DFT results

With r²SCAN+rVV10, we obtain for UVO5 (space group Pbcm, no. 57) (remark: the magnetic order is undecided) a largest atom-resolved magnetic moment of 0.78 μB, a μ_0M_s of 0.00 T, a magnitude of the spin polarisation P at the Fermi energy of 0.0 % and an energy of the lowest non-ferromagnetic order relative to the ferromagnetic state of -1 meV per magnetic atom.
With PBEsol with the coupling to phonons, we obtain for TiSiPo (space group P4/nmm, no. 129) an electronic specific heat coefficient γ of 3.13 mJ/(mol K²).